First-principles data

| formula | symmetry | functional | plasma frequency [eV] | rms Fermi velocity [×10⁵ m/s] | resistivity times mean free path [×10⁻¹⁶ Ω m²] | lowest plasma frequency [eV] | highest plasma frequency [eV] | resistivity times mean free path along best axis [×10⁻¹⁶ Ω m²] |
|---|---|---|---|---|---|---|---|---|
| LaNiNb₂N₄ | #63 | r2SCAN | 2.14 | 4.47 | 50.6 | 0.54 | 3.60 | 18.6 |